* CaSnCl4 in C2/m, monoclinic, on the lattice of CaSnBr4: rev-vdW-DF2 electron effective mass 1.03 m0
* ZnGaSbTe in R3m, rhombohedral: evGW0@r2SCAN calculated minimum direct band gap 1.554 eV
* Mg5MnCl12 in C2/m, monoclinic: r2SCAN+U+rVV10 shortest Mg–Cl bond length 2.50 angstrom, shortest Mn–Cl bond length 2.54 angstrom
* Si–amorphous Hf0.9B0.1O1.95 interface: r2SCAN (remark: a learned potential made the glass; this method failed its lab check) ρ (insulator) 8.177 g/cm^3, optical dielectric constant of the insulator 3.828